DFT results

* MgZrPd2 in P4/mmm: GGA-PBEsol average DOS within approximately ±0.4 eV of the Fermi level 0.762 states/eV per atom
* RhAuCu2 in P4/mmm, point defect Rh_Au×, 32-site supercell: GGA-PBEsol average DOS within approximately ±0.4 eV of the Fermi level 1.052 states/eV per atom